DFT results

Formula, Method, in-plane strain ε at the optimal symmetry-retaining epitaxial match with diamond(001) [%], Minimal coincident interface area with diamond(001) within 2% mismatch [Å²], Misfit strain ε on the diamond(001) substrate (optimal simple match with symmetry preserved) [%], Misfit strain for the best simple match to diamond(001) [%]
L1₀-ordered AgAu, r2SCAN, 12.8, 82, 12.8, 12.8